DFT results

DFT-r2SCAN run on LiRuO2 (Pnnm), (100) surface, ending in O over LiRu finished: average surface stress (fxx + fyy)/2 (positive in tension) = -0.8 N/m
r2SCAN+rVV10 run on (100) BaSb2 surface (P21/m), Ba-terminated, with Sb beneath finished: average surface stress (fxx + fyy)/2 (positive in tension) = 0.3 N/m
r2SCAN+rVV10 run on (110) La2Bi surface (I4/mmm), terminated by a half layer of La, with LaBi beneath finished: average surface stress (fxx + fyy)/2 (positive in tension) = 0.7 N/m
r2SCAN+U run on barium nickel tetrafluoride (BaNiF4) (Cmc21), (010) face, F-terminated, with F and Ba beneath finished: average surface stress (fxx + fyy)/2 (positive in tension) = 0.6 N/m
DFT-r2SCAN run on (100) ordered NiGe0.25Si0.75 surface (P21/m), terminated by a half layer of Ni, with 2 Si beneath finished: average surface stress (fxx + fyy)/2 (positive in tension) = 2.3 N/m
r2SCAN+rVV10 run on (001) InSbSe3 surface (Pnma), Se-terminated, with Sb beneath finished: average surface stress (fxx + fyy)/2 (positive in tension) = 0.3 N/m
r2SCAN+rVV10 run on cubic Cs3Sb (Fm-3m), (100) surface, ending in half a plane of Cs over CsSb (remark: The ionisation energy lies outside the usual range, so it may be wrong) finished: average surface stress (fxx + fyy)/2 (positive in tension) = 0.3 N/m
DFT-r2SCAN run on (110) FePd5 surface (Cmmm), terminated by a half layer of Fe, with Pd beneath finished: average surface stress (fxx + fyy)/2 (positive in tension) = 1.4 N/m
DFT-r2SCAN run on (10-13) TbPt2Sn surface (P63/mmc), terminated by a half layer of Sn, with TbPt2 beneath finished: average surface stress (fxx + fyy)/2 (positive in tension) = 1.1 N/m
DFT-r2SCAN run on (100) MnFeGe surface (Pmmn), MnFeGe-terminated, with MnFeGe beneath finished: average surface stress (fxx + fyy)/2 (positive in tension) = 1.0 N/m
DFT-r2SCAN run on Sc5Si2Te (I4/mcm), (001) surface, ending in half a plane of Te over 2 Sc finished: average surface stress (fxx + fyy)/2 (positive in tension) = 0.8 N/m
DFT-r2SCAN run on Ni3S4 (Fd-3m), (110) surface, ending in half a plane of S over half a plane of Ni, half a plane of S and Ni2S2 finished: average surface stress (fxx + fyy)/2 (positive in tension) = 0.4 N/m